Computed values

compound	space group	theory	result
trigonal Te	P3121	PBEsol	cell volume (3 atoms) 95.15 Å³
Fe4Co3Pt	I4/mmm, tetragonal	PBEsol	cell volume (Z = 2) 186.1 Å³
Te4Sb3AsI4	Cm, monoclinic	r2SCAN+D3(BJ)	cell volume 872.1 Å³; number of formula units Z 2
Ba3Ca2O5	P4, tetragonal	r²SCAN	cell volume 1338 Å³; number of formula units Z 7
BaNi4InO7	F-43m, cubic	r²SCAN	cell volume (Z = 4) 660.4 Å³
NbNiCu	I4mm, tetragonal	HSE06	cell volume (Z = 2) 79.99 Å³; volume per atom 13.33 Å³
potassium iodide	Cmcm, orthorhombic	r2SCAN+rVV10	cell volume (Z = 4) 322.2 Å³
D022-ordered CrNi3	-	PBEsol	cell volume 84.41 Å³; number of formula units Z 2; volume per atom 10.55 Å³